Computed values

| crystal | symmetry | theory | result |
|---|---|---|---|
| Ba3Al2SnGe | Imm2 | DFT (r2SCAN) | mean Bader atomic volume of barium 32.0 Å³; mean Bader atomic volume of aluminum 23.8 Å³; mean Bader atomic volume of tin 50.1 Å³; mean Bader atomic volume of germanium 45.1 Å³ |
| Y2RhGa3 | P6_3/mmc | DFT (r2SCAN) | mean Bader atomic volume of yttrium 16.1 Å³; mean Bader atomic volume of rhodium 22.6 Å³; mean Bader atomic volume of gallium 19.1 Å³ |